Simulation summary

When trigonal MnCoSb2 (manganese cobalt antimonide) [P-3m1, trigonal] (transition: Curie) is calculated with PBE linear response, mean field, the T_C^MFA (linear response) is 476 K.
We ran DFT (PBEsol) on cubic intermetallic RhAl3 [Pm-3m, cubic] (remark: without LO-TO splitting) and found that its highest Γ-point phonon frequency is 370 1/cm.
When perovskite NaSbO3 is calculated with DFT (r2SCAN), the bulk modulus B is 150 GPa.
When tetragonal SrPdF4 (strontium palladium fluoride) [I4/mcm, tetragonal] is calculated with DFT (r2SCAN), the theoretical min. direct gap is 1.68 eV.